Calculated properties

formula	system	theory	peak n-type ZT at 600 K with the lattice thermal conductivity scaled from 300 K
chalcopyrite MgSnSb$_{2}$	temperature: 300	derived from AMSET without the carriers' screening of phonons (r²SCAN's bands fitted to HSE06's, with spin-orbit coupling), and from the phonons' Boltzmann equation (r²SCAN+rVV10)	0.38